[DFT (PBEsol)] Mg3BN3 (P4/mmm), +2% uniaxial strain along [001], other dimensions held: lowest Γ-point phonon frequency excluding acoustic modes (imaginary reported as negative) = 153.3 cm⁻¹
[DFT (r2SCAN)] OSr (P63/mmc): splitting of the top two valence bands = 0.21 eV
[DFT (r2SCAN)] AgCrSe2 (R-3m): splitting between the top valence band and the next same-spin band = 0.00 eV
[PET-OMat-S (machine-learned potential)] BeMg4SSe4 (R3m): lowest Γ-point phonon frequency excluding acoustic modes (imaginary reported as negative) = 33.82 cm⁻¹
[r2SCAN+rVV10] C14H17NO2 (P21): N-site Vzz = -7.87 ×10²¹ V/m², EFG asymmetry parameter η at the N site = 0.05, magnitude of the N quadrupole coupling constant = 3.89 MHz, highest pure quadrupole resonance frequency of nitrogen = 2.97 MHz
[r2SCAN+rVV10] monoclinic MnSb2S4 (C2/m): minimum Sb–S interatomic distance = 2.48 Å, minimum Mn–S interatomic distance = 2.49 Å
[DFT (r2SCAN)] Be3Te4Zn (I-42m): high-frequency dielectric constant ε∞ (r2SCAN) = 7.13
[DFT (r2SCAN)] Ba2O7Ta2 (C2/m): frequency of the strongest IR mode = 725 cm⁻¹, integrated intensity of the strongest infrared absorption band = 2339 km/mol, total infrared intensity = 7962 km/mol, highest polar LO phonon frequency = 939 cm⁻¹
[DFT (r2SCAN)] CaFeLaNiO6 (Pc): mean atomic volume = 11.0 Å³ per atom
[DFT (r2SCAN)] Fe2Ni3Pd3 (Pmmm): shear elastic modulus = 82.3 GPa, Young's modulus (Y) = 216 GPa, Poisson coefficient = 0.31, crystallographic density Dx = 9.93 g cm⁻³, modulus of hydrostatic compression = 194 GPa, universal anisotropy index A^U = 0.61
[DFT (r2SCAN)] Al3HfRu4 (Pmmm): elastic constant C44 = 100 GPa, elastic constant C55 = 119 GPa, elastic constant C66 = 110 GPa
[DFT (r2SCAN)] Ba2CrO6Zr (I4/mmm): electronic density of states near the Fermi level (within about 0.4 eV) = 0.323 states/eV per atom, spin polarisation near the Fermi level = 99.91 %, max. atomic spin moment ms = 1.884 μB
[hybrid DFT (HSE06)] In4S2Se3 (C2/m): electronic density of states near the Fermi level (within about 0.4 eV) = 0.209 states/eV per atom
[DFT (r2SCAN)] AlAsIn4N4 (R3m), -2.4% uniaxial strain along [0001]: mean transverse strain ε_trans = 0.652 %
[DFT (LDA)] HfAlB4 (P6/mmm), 1 + 1 superlattice: theoretical VBM–CBM gap = 0.00 eV
[r2SCAN+rVV10] Br6Cs2GaY (P21/c): Cs 5p orbital occupancy per atom = 6.0, band center ε_5p − E_VBM of occupied Cs states = -7.55 eV, Y 4d orbital occupancy per atom = 1.7, Ga 4s orbital occupancy per atom = 1.9, band center ε_4s − E_VBM of occupied Ga states = -2.83 eV, Ga 4p orbital occupancy per atom = 1.0
[DFT (r2SCAN)] Mo2Rh (I4/mmm): bare Drude plasma energy = 6.45 eV, smallest principal value of unscreened ħω_p = 5.87 eV, lowest plasmon excitation energy = 10.44 eV, plasmonic FOM (−Re ε/Im ε) at 633 nm = 0.03, solar energy absorption of an opaque layer = 32 %, luminous transmittance T_lum for a 10 nm thin film = 9 %
[DFT (r2SCAN)] MoNi6Zn (P4/mmm): shear elastic modulus = 106 GPa, Young's modulus (Y) = 274 GPa, Poisson coefficient = 0.29, crystallographic density Dx = 9.48 g cm⁻³, modulus of hydrostatic compression = 222 GPa, universal anisotropy index A^U = 0.68
[r2SCAN+rVV10 with HSE06 band edges] P6222 TaGe2(0001)/R-3m MgB9N(0001) (remark: this method failed a lab check: a barrier's change between two metals on one substrate): Schottky barrier height for electrons = 1.14 eV, Schottky barrier height for holes = 1.21 eV
[r2SCAN with HSE06 band edges] Ruddlesden–Popper O7Sr3Ti2 (I4/mmm), O_i center, in the growth that favours it most: ΔHf (EF = E_VBM + Eg/2) = 1.83 eV
[DFT (r2SCAN)] Sc2Rh5In (Pbam): L* = 78, CIE 1976 a* coordinate = -2, yellowness (b*) = -4, C* (CIELAB color) = 4
[r2SCAN+U] CuO10P2V2 (P21/c): mean atomic volume = 11.4 Å³ per atom
[r2SCAN+rVV10 shifted to the HSE06 gap] C14H16O4Se (C2/c): refractive index n (λ → ∞) = 1.79, clamped-ion dielectric permittivity ε(∞) = 3.21, index of refraction at 589 nm = 1.83, birefringence in the long-wavelength limit = 0.329, Δn at 589 nm = 0.376, V-number = 29
[hybrid DFT (HSE06)] SSe2TeZn4 (Pm), Pm order with 46% unlike pairs: theoretical VBM–CBM gap = 1.84 eV
[r2SCAN + SOC] UO3 (Pm-3m) (remark: The undoped crystal's own electrons and holes change the coefficient by 10 μV/K or more up to 10¹⁸ per cm³ at 900 K, and the second set's often at heavier doping and lower temperature too. Those values hang on the gap, and on giving electrons and holes the same relaxation time. r2SCAN usually makes a gap too narrow. HSE06 gives these bands a gap of 2.39 eV): undoped electrical conductivity over relaxation time at 600 K = 0.00063 ×10¹⁸ per Ω m s, undoped electrical conductivity over relaxation time at 900 K = 0.032 ×10¹⁸ per Ω m s
[r2SCAN + SOC] FO2P (P212121), p-type carriers (remark: The holes are so heavy that they may hop rather than move in bands, which the calculation assumes): peak relaxation-time-normalized power factor at 300 K = 17 ×10¹⁰ W/(m K² s), peak relaxation-time-normalized power factor at 600 K = 22 ×10¹⁰ W/(m K² s), peak relaxation-time-normalized power factor at 900 K = 21 ×10¹⁰ W/(m K² s)
[WC] Y3Rh2Ag (P4/mmm) (remark: doubtful): electronic density of states near the Fermi level (within about 0.2 eV) = 0.723 states/eV per atom
[PET-OMAD-S (machine-learned potential)] C2TiV (P4/mmm): VRH shear modulus G = 171.2 GPa, VRH-averaged elastic modulus E = 419.2 GPa, highest Gamma-point phonon wavenumber of the calculated cell = 675.8 cm⁻¹, formation energy referenced to the Fm-3m phases of TiC and VC = -0.005 meV atom⁻¹, polycrystalline Poisson's ratio ν (Hill average) = 0.225, longitudinal wave speed cL in a polycrystal = 9.358 km/s
[r2SCAN+U] F8Fr3Mo (I-42m): Mo-site Vzz = 12.0 ×10²¹ V/m², EFG asymmetry parameter η at the Mo site = 0.00, magnitude of the Mo quadrupole coupling constant = 6.40 MHz, highest pure quadrupole resonance frequency of molybdenum = 1.92 MHz
[hybrid DFT (HSE06)] TaTe2 (C2/m): theoretical Eg (1L) = 0.44 eV
[HSE06 + SOC] Bi2Ge3O9 (P63/m), electrons: S at carrier concentration 1e+18 cm⁻³ and T = 300 K = -531 μV/K, S at carrier concentration 1e+19 cm⁻³ and T = 300 K = -335 μV/K, S at carrier concentration 1e+20 cm⁻³ and T = 300 K = -162 μV/K, S at carrier concentration 1e+21 cm⁻³ and T = 300 K = -61 μV/K
[DFT (r2SCAN)] Al4Co5Si6 (R-3m): magnetic moment = 0.00 Bohr magnetons per atom